Simulation summary

* cadmium diarsenide (No. 98), point defect S(As), growth conditions giving the lowest defect formation energy: r2SCAN+rVV10 with HSE06 band edges (remark: further charges may be stable) formation energy with the Fermi level at midgap 1.00 eV